Computed values

r2SCAN+rVV10 run on HfNBr (space group Pmmn), (001) surface, ending in Br over Hf finished: cleavage energy = 15.2 meV/Å², tensile surface stress averaged over directions = 0.0 N/m